Computed values

| compound | symmetry | theory | remark | net magnetic moment [μB per formula unit] |
|---|---|---|---|---|
| copper tin telluride Cu4SnTe4 | P-4 | r²SCAN+rVV10 | - | 0.00 |
| LaPd4Sb2 | P42/mnm | r2SCAN meta-GGA | - | 0.00 |
| intermetallic Ca2Pb | Pnma | r2SCAN meta-GGA | - | 0.00 |
| barium neptunium selenide Ba2NpSe4 | Pbam | r²SCAN+rVV10 | - | 3.00 |
| intermetallic Nb6HgAl | P4/nmm | r2SCAN meta-GGA | - | 0.00 |
| gadolinium gallium germanide GdGaGe | P-6m2 | DFT (PBE) | other calculations of this phase find no net moment | 6.98 |
| LuMg2Zn4 | I4/mmm | r2SCAN meta-GGA | - | 0.00 |
| intermetallic Co2Ni5Ir | Immm | r2SCAN meta-GGA | - | 8.12 |
| cesium copper oxide Cs3CuO3 | Cmcm | r2SCAN meta-GGA | - | 0.00 |
| At2OPa | R3m | r²SCAN+rVV10 | - | 1.0 |
| Ag2Cu4Ta2TeSe7 | Pm | r²SCAN+rVV10 | - | 0.00 |
| barium titanium vanadium oxide Ba2TiVO6 | P4/mmm | r2SCAN meta-GGA | - | 0.00 |